First-principles data

[r2SCAN] cubic Ba4Bi3MgO12 [#229]: interband part of Im ε(ω) at a photon energy of 3 eV = 2.2, interband part of Im ε(ω) at a photon energy of 5 eV = 1.9
[r2SCAN] hexagonal MgZr5Sb3 [#193]: interband part of Im ε(ω) at a photon energy of 3 eV = 13, interband part of Im ε(ω) at a photon energy of 5 eV = 12
[r2SCAN] hexagonal U2Co3Si [#194]: interband part of Im ε(ω) at a photon energy of 3 eV = 22, interband part of Im ε(ω) at a photon energy of 5 eV = 12
[r2SCAN] orthorhombic ordered Nb3In0.75Ga0.25 [#47]: interband part of Im ε(ω) at a photon energy of 0.5 eV = 123, interband part of Im ε(ω) at a photon energy of 0.75 eV = 57, interband part of Im ε(ω) at a photon energy of 1 eV = 25, interband part of Im ε(ω) at a photon energy of 1.25 eV = 30, interband part of Im ε(ω) at a photon energy of 1.5 eV = 31, interband part of Im ε(ω) at a photon energy of 2 eV = 26
[r2SCAN] B2 iron rhodium: interband part of Im ε(ω) at a photon energy of 3 eV = 25, interband part of Im ε(ω) at a photon energy of 5 eV = 6.6
[r2SCAN] La2Nb2O5Se2 [I4/mmm]: interband part of Im ε(ω) at a photon energy of 0.5 eV = 3.3, interband part of Im ε(ω) at a photon energy of 0.75 eV = 2.2, interband part of Im ε(ω) at a photon energy of 1 eV = 6.1, interband part of Im ε(ω) at a photon energy of 1.25 eV = 8.3, interband part of Im ε(ω) at a photon energy of 1.5 eV = 4.9, interband part of Im ε(ω) at a photon energy of 2 eV = 0.63
[r2SCAN+rVV10] NaHf2Te4 [P2/m]: interband part of Im ε(ω) at a photon energy of 0.5 eV = 0.37, interband part of Im ε(ω) at a photon energy of 0.75 eV = 0.12, interband part of Im ε(ω) at a photon energy of 1 eV = 1.0, interband part of Im ε(ω) at a photon energy of 1.25 eV = 6.9, interband part of Im ε(ω) at a photon energy of 1.5 eV = 8.9, interband part of Im ε(ω) at a photon energy of 2 eV = 6.4
[r2SCAN] Sc4Rh5Cu [P4/mmm]: interband part of Im ε(ω) at a photon energy of 0.5 eV = 96, interband part of Im ε(ω) at a photon energy of 0.75 eV = 48, interband part of Im ε(ω) at a photon energy of 1 eV = 34, interband part of Im ε(ω) at a photon energy of 1.25 eV = 27, interband part of Im ε(ω) at a photon energy of 1.5 eV = 22, interband part of Im ε(ω) at a photon energy of 2 eV = 13
[r2SCAN] monoclinic Ti6Ir2In [#12]: interband part of Im ε(ω) at a photon energy of 0.5 eV = 62, interband part of Im ε(ω) at a photon energy of 0.75 eV = 49, interband part of Im ε(ω) at a photon energy of 1 eV = 45, interband part of Im ε(ω) at a photon energy of 1.25 eV = 37, interband part of Im ε(ω) at a photon energy of 1.5 eV = 32, interband part of Im ε(ω) at a photon energy of 2 eV = 25
[r2SCAN] tetragonal ScIr3Al2 [#123]: interband part of Im ε(ω) at a photon energy of 3 eV = 13, interband part of Im ε(ω) at a photon energy of 5 eV = 14
[r2SCAN] monoclinic Ca8Cu2Al [#12]: interband part of Im ε(ω) at a photon energy of 3 eV = 3.4, interband part of Im ε(ω) at a photon energy of 5 eV = 3.3
[r2SCAN] rhombohedral SrRu2IrGa4 [#166]: interband part of Im ε(ω) at a photon energy of 3 eV = 12, interband part of Im ε(ω) at a photon energy of 5 eV = 5.7